Simulation summary

compound & space group & functional & result & expt. \\
\hline
β-magnesium molybdate & - & r2SCAN0 & enthalpy of formation -2.44 eV per atom & formation enthalpy -1400.1 kJ/mol (298 K) \\
Rb3CuPd2F9 & C2/m & r2SCAN & hole effective mass at 2° from [10$\bar{1}$] 0.76 m_0; m*$_h$,b 2.0 m_0; hole effective mass at 18° from [101] 2.5 m_0 & - \\
SrGaAlTe$_4$ & P4/nbm & r2SCAN+rVV10 & average volume per atom 32.7 Å³/atom & - \\
ScRuGa2 & Fm-3m & r2SCAN & absorption cross section per unit volume of a small sphere in water from 400 to 700 nm 16 μm²/μm³; absorption cross section per unit volume of a small sphere in water from 700 to 1350 nm 8.4 μm²/μm³ & - \\
CuMn3O8 & R-3m & r2SCAN+U+rVV10 & CIE 1976 lightness 55; redness (a*) 5; b* -10; CIE 1976 a,b chroma 11 & - \\
SrPbGeO$_4$ & P2$_1$2$_1$2$_1$ & r2SCAN shifted to the HSE06 gap + spin-orbit coupling & static refractive index n(0) 1.99; optical dielectric constant 3.96; index of refraction n for 589 nm light 2.05; long-wavelength birefringence 0.015; birefringence at 589 nm 0.020; constringence 24 & - \\
CsLaTiS4 & P212121 & r2SCAN+rVV10 & energy above the convex hull 4 meV atom⁻¹; E$_{coh}$ per atom 5.12 eV per atom; density 3.58 g/cm³ & - \\
Na$_2$BaCoV$_2$O$_8$ & P$\bar{3}$ & r2SCAN+U & in-plane (ab) hole effective mass 3.4 m_0; m$_h$* along c 5.1 m_0 & - \\